[MACE-MPA-0+D3(BJ) (machine-learned potential)] Ga2Al3InN6 (P1): unit cell volume = 138.1 Å³, number of formula units Z = 1
[DFT (r2SCAN)] cubic SrNbO3: unit cell volume = 65.85 Å³, number of formula units Z = 1
[HSE06+D3] C3H7NO2 (P-1): unit cell volume = 233.8 Å³, number of atoms in the cell = 26
[GFN1-xTB (tight binding)] Al3PAs2 (C2221): unit cell volume = 516.2 Å³, number of atoms in the cell = 24
[r²SCAN+rVV10] NiPdTe4 (P2/m): unit cell volume (6 atoms) = 141.3 Å³, volume per atom = 23.55 Å³
[DFT (r2SCAN)] CaTi2SnO6 (Amm2): unit cell volume (20 atoms) = 256.6 Å³
[CHGNet 0.3.0 (machine-learned potential)] L12 Fe3Ga: unit cell volume (4 atoms) = 47.98 Å³, volume per atom = 11.99 Å³
[Stillinger-Weber (force field)] Cd4ZnSe3STe (C2): unit cell volume = 542.7 Å³, number of atoms in the cell = 20
[r²SCAN+rVV10] ScHfAsP (P4/nmm): unit cell volume (Z = 2) = 151.0 Å³
[BEEF-vdW] CrRh4RuAl2 (P4/mmm): unit cell volume (8 atoms) = 111.8 Å³
[DFT-PBEsol] ZrTaSi2 (P21/m): unit cell volume = 128.2 Å³, number of formula units Z = 2, volume per atom = 16.02 Å³
[AM05] CsNbO3 (P4mm): unit cell volume (5 atoms) = 89.88 Å³
[r²SCAN+rVV10] RbBrCl (I4/mmm): unit cell volume (12 atoms) = 424.0 Å³, volume per atom = 35.33 Å³
[DFT (r2SCAN)] TiVB2 (Amm2): unit cell volume = 77.84 Å³, number of formula units Z = 2
[r²SCAN+rVV10] CoSe (R-3m): unit cell volume (hexagonal axes, Z = 6) = 216.8 Å³
[SOGGA] YAl2 (I41/amd): unit cell volume = 236.9 Å³, number of atoms in the cell = 12, volume per atom = 19.74 Å³